DFT-HSE06 run on CuMg2InS4 in I-42m finished: conventional cell volume = 354.2 Å³, number of formula units Z = 2
DFT-r2SCAN run on Fe3GeAs2 in P-62m, hexagonal finished: conventional cell volume = 179.6 Å³, number of atoms in the cell = 12
HSEsol run on thallium barium hafnium telluride (Tl2BaHfTe4) in I-42m, tetragonal finished: conventional cell volume (16 atoms) = 566.6 Å³
r²SCAN+U run on iron aluminum fluoride (FeAlF6) in P-31c, trigonal finished: conventional cell volume (Z = 2) = 176.0 Å³
SevenNet-l3i5 (machine-learned potential) run on Sr-Mn-Bi compound SrMnBi2 in I-4m2, tetragonal finished: conventional cell volume (16 atoms) = 486.7 Å³
DFT-PBEsol run on NbTaTe4Se4 in P2, monoclinic finished: conventional cell volume = 253.8 Å³, number of atoms in the cell = 10
DFT (LDA) run on tantalum tin selenide (TaSnSe2) in P-6m2, hexagonal finished: conventional cell volume = 89.18 Å³, number of atoms in the cell = 4
vdW-DF3-opt1 run on Sr-Pd-Ga compound SrPd2Ga3 in P6/mmm, hexagonal finished: conventional cell volume = 110.3 Å³, number of formula units Z = 1
DFT-r2SCAN run on YCoNiP2 in I-4m2 finished: conventional cell volume (Z = 2) = 138.6 Å³, volume per atom = 13.86 Å³
DFT-r2SCAN run on scandium platinum germanide (ScPtGe) in Pnma, orthorhombic finished: conventional cell volume = 208.3 Å³, number of formula units Z = 4, volume per atom = 17.36 Å³
PET-MAD-S 1.6 (machine-learned potential) run on V-Al-Ga compound V2AlGa2 in P1, triclinic finished: conventional cell volume = 71.27 Å³, number of atoms in the cell = 5
DFT-r2SCAN run on rock-salt LiCl in Fm-3m finished: conventional cell volume = 133.1 Å³, number of atoms in the cell = 8